First-principles data

[DFT (r2SCAN)] NaZn2(SeO3)2(OH) (space group Pnma): unit-cell volume (52 atoms) = 670.3 Å³, volume per atom = 12.89 Å³
[DFT (r2SCAN)] Ga2La5Te (space group I4/mcm): conventional cell volume (32 atoms) = 996.2 Å³
[SevenNet-l3i5 (machine-learned potential)] NbO6Pb2Sn (space group P4/mmm): unit cell volume = 140.3 Å³, number of atoms in the cell = 10
[DFT (r2SCAN)] O6Sb2Te (space group P21): conventional cell volume (18 atoms) = 293.6 Å³, volume per atom = 16.31 Å³
[DFT (r2SCAN)] cubic aluminum arsenide: conventional cell volume (8 atoms) = 182.9 Å³
[hybrid DFT (HSE06)] Al2CaP2 (space group R-3m): unit cell volume (hexagonal axes, 15 atoms) = 320.1 Å³, volume per atom = 21.34 Å³
[rVV10] FeNb2Se6 (space group C2/m): volume of the conventional unit cell = 405.9 Å³, number of formula units Z = 2
[SOGGA11] O6SnSr2Zr (space group C2/m): unit-cell volume (20 atoms) = 280.8 Å³, volume per atom = 14.04 Å³
[DFT (r2SCAN)] Al6CuSi2 (space group P-62m): unit-cell volume = 139.7 Å³, number of formula units Z = 1
[EAM (force field)] PtCoCu6 (space group P4/mmm): cell volume V = 93.23 Å³, number of atoms in the cell = 8
[DFT-LDA] C3HfTaV (space group Imm2): conventional cell volume = 125.7 Å³, number of atoms in the cell = 12
[DFT (r2SCAN)] Ge2In2Li2Sr (space group R-3m): conventional cell volume (hexagonal axes) = 464.5 Å³, number of formula units Z = 3, volume per atom = 22.12 Å³
[DFT-LDA] AgCsSe (space group P4/nmm): cell volume = 166.2 Å³, number of atoms in the cell = 6, volume per atom = 27.69 Å³
[DFT (PBE)] Pd2GeSi (space group Pmn21): unit cell volume = 127.9 Å³, number of formula units Z = 2
[DFT (r2SCAN)] Y2WN4 (space group Pnma): unit cell volume = 431.5 Å³, number of atoms in the cell = 28
[DFT (PBEsol)] CoSiTa (space group P-42m): unit cell volume (12 atoms) = 178.0 Å³, volume per atom = 14.83 Å³